DFT results

- Sn4SiCGe4 [P1]: r2SCAN energy of mixing from Si5CGe4 and Sn5CGe4 in the I-4 structure 5.573 meV/atom